First-principles data

Formula	Space group	System	Method	Remark	Result
V2SiO4	Imma	-	r2SCAN+U	-	ρ 4.50 g cm⁻³; ΔE vs. competing phases 18 meV/atom
Sb4Se3S3	P21/m	electrons	HSE06 with spin–orbit coupling	-	Seebeck coefficient (1e+18 cm⁻³ doping, 600 K) -558 μV K⁻¹; Seebeck coefficient (1e+19 cm⁻³ doping, 600 K) -360 μV K⁻¹; Seebeck coefficient (1e+20 cm⁻³ doping, 600 K) -168 μV K⁻¹; Seebeck coefficient (1e+21 cm⁻³ doping, 600 K) -43 μV K⁻¹
PbSnTe2	R3m, no. 160	holes	r2SCAN with spin–orbit coupling	The undoped crystal's own electrons and holes change the coefficient by 10 μV/K or more up to 10¹⁹ per cm³ at 300 K, up to 10²⁰ at 600 K and up to 10²⁰ at 900 K, and the second set's often at heavier doping and lower temperature too. Those values, of which some even have their sign reversed, hang on the gap, and on giving electrons and holes the same relaxation time. r2SCAN usually makes a gap too narrow. HSE06 gives these bands a gap of 0.16 eV	maximum power factor divided by relaxation time at 300 K with a Seebeck coefficient magnitude of at least 100 μV/K 9.0 ×10¹⁰ W/(m K² s)
MnTeO3	Pnma, no. 62	at T = 300 K	r2SCAN+U	-	phonon frequency at 50% of cumulative κ_lat (grain size 100 nm) 63 cm-1; phonon frequency at 90% of cumulative κ_lat (grain size 100 nm) 267 cm-1
TaVCo2	P2_1/m, no. 11	-	r²SCAN	-	density of states within about 0.2 eV of the Fermi energy 0.579 states/eV per atom
CaAgScS3	P2_1/m, no. 11	calcium-site lanthanum (LaCa)	HSE	-	transition level ε(+/0) measured from the VBM 1.54 eV; transition level ε(+/0) measured down from the CBM 0.02 eV
WTe2	R3m, no. 160	conduction electrons	r2SCAN with spin–orbit coupling	The undoped crystal's own electrons and holes change the coefficient by 10 μV/K or more up to 10¹⁹ per cm³ at 900 K, and the second set's often at heavier doping and lower temperature too. Those values hang on the gap, and on giving electrons and holes the same relaxation time. r2SCAN usually makes a gap too narrow. HSE06 gives these bands a gap of 0.96 eV	Seebeck coefficient (1e+18 cm⁻³ doping, 300 K) -545 μV K⁻¹; Seebeck coefficient (1e+19 cm⁻³ doping, 300 K) -351 μV K⁻¹; Seebeck coefficient (1e+20 cm⁻³ doping, 300 K) -181 μV K⁻¹; Seebeck coefficient (1e+21 cm⁻³ doping, 300 K) -59 μV K⁻¹
GdAg3Se3	R-3, no. 148	-	r²SCAN	-	K0 47 GPa
C10H9Br4N3Pt	P2_1/m, no. 11	-	r2SCAN+rVV10	-	calculated smallest direct gap 1.26 eV; calculated band gap with SOC 1.29 eV
LaCe2YS4	P2/m	-	r²SCAN	-	Vzz(La) -1.67 ×10²¹ V/m²; asymmetry parameter of the electric field gradient at La 0.57; size of the La NMR quadrupolar coupling CQ 8.33 MHz; highest zero-field quadrupole resonance frequency of the La nuclei 1.72 MHz; Vzz(Y) 0.52 ×10²¹ V/m²; asymmetry parameter of the electric field gradient at Y 0.65
MnAlCr4S8	F-43m, no. 216	-	r²SCAN	-	K0 88 GPa
Cu3SbSe3	Pnma	Sb on Se's site, site 4c at 0.01 0.25 0.36	r2SCAN with HSE06 band edges	-	transition level ε(0/-) measured from the VBM 0.10 eV; transition level ε(0/-) measured down from the CBM 1.21 eV
KNaCdO2	C2/m, no. 12	lattice fixed to that of RbNaCdO2	B3LYP	-	calculated band-gap energy 2.59 eV
TmPO4	I4_1/amd, no. 141	-	r2SCAN+D4	4f levels left out	calculated band-gap energy 7.05 eV
Li2BaY2Sc2Te6	R-3m, no. 166	-	r²SCAN	-	photon-energy span of the hyperbolic band 0.56 eV; CIELAB chroma 27; L* 43; CIELAB a* 25; CIELAB yellow-blue coordinate b* -9; lowest of the three principal plasma energies 0.78 eV
BiI3	P-31m, no. 162	bismuth-site lanthanum (LaBi), assuming phase equilibrium with the bulk decomposition products	r2SCAN+rVV10 with HSE06 band edges	further charges may be stable	formation energy with the Fermi level at midgap 0.32 eV
Rh2CuAl3	P-3m1, no. 164	-	HSE	-	density of states within about 0.2 eV of the Fermi energy 0.387 states/eV per atom
TlCuMnSe2	I-4m2	-	r²SCAN	-	hull distance 0.0 meV/atom; crystal binding energy relative to isolated atoms 3.45 eV atom⁻¹; ρ 6.98 g cm⁻³; heat of formation with spin-orbit effects included -0.569 eV atom⁻¹
La6InSb2Te3	C2/m, no. 12	-	r2SCAN+rVV10	-	average partial charge on lanthanum by Bader partitioning 1.53 e; average partial charge on indium by Bader partitioning -1.68 e; average partial charge on antimony by Bader partitioning -1.68 e; average partial charge on tellurium by Bader partitioning -1.37 e
cubic silver(111)/rhombohedral KPrO2(10-14)	-	-	r2SCAN+rVV10 with HSE06 band edges	this method failed a lab check: a barrier's change between two metals on one substrate; 4f levels left out	Schottky barrier Φn 2.56 eV; Schottky barrier Φp 2.47 eV
CaYPd2Al4	Amm2, no. 38	-	r²SCAN	-	elastic shear modulus 43.0 GPa; Young's modulus (Y) 109 GPa; ν 0.27; ρ 4.81 g cm⁻³; bulk modulus 72.6 GPa; elastic anisotropy (universal index) 0.84
beta-Hf2O(PO4)2	-	-	HSE	-	calculated band-gap energy 6.74 eV
YSc3Pd4	P4/mmm, no. 123	-	r²SCAN	-	ε′(633 nm) -5.7; ε2 at 633 nm 6.5
Hf2ZrRu3	P-3m1, no. 164	-	r²SCAN	-	average interband ε₂ between 800 and 2500 nm 27
BaIrSi	Cmce, no. 64	-	r²SCAN	-	electronic density of states at the Fermi level N(EF) 0.36 per eV per atom
TiIrZnAl	F-43m, no. 216	-	r²SCAN	signs depend on the cell's orientation	linear EO (Pockels) coefficient r41 0.63 pm/V
ScPSe2S2	P-1	-	r2SCAN and r2SCAN+rVV10	-	low-frequency dielectric constant 9.4
rhombohedral barium hexafluorosilicate (10-10)/monoclinic strontium germanate (10-1) heterointerface	-	-	r2SCAN+rVV10 with HSE06 band edges	-	VBM of the film relative to the substrate -2.65 eV; CBM of the film relative to the substrate 2.39 eV
La2Pd4ZnSb3	P-4m2, no. 115	-	r²SCAN	-	ε″ (interband, 3 eV) 9.7; ε″ (interband, 5 eV) 7.0
RhPtZn	Pm, no. 6	-	r²SCAN	-	ε″ (interband, 3 eV) 12; ε″ (interband, 5 eV) 5.7
MgZnSiO4	C2/m, no. 12	silicon-site boron (BSi), 1/4 substitution	HSE	-	calculated maximum gap around the Fermi energy 4.074 eV; calculated gap between the highest occupied and lowest unoccupied levels 1.111 eV; total magnetic moment per cell 1 μB; largest local spin magnetic moment μ_spin 0.375 μB
HfPb	Cmcm	-	PET-MAD-S 1.6 (machine-learned potential)	-	lowest ω_opt(Γ) (< 0 if imaginary) 38.18 cm-1